Computed values

compound  symmetry  method  ionisation energy of the most stable surface (G₀W₀) [eV]  depth of the G0W0 quasiparticle conduction band edge below the vacuum level [eV]
RbTaNb2O8 (010)  Cmc2_1  band alignment in G0W0 (on r2SCAN's bands)  6.52  1.67
BiMgSbO6 (110)  P4_2nm  band alignment in G0W0 (on r2SCAN's bands)  9.22  7.04
RbLiO (001)  P4/nmm  band alignment in G0W0 (on r2SCAN's bands)  2.71  -1.76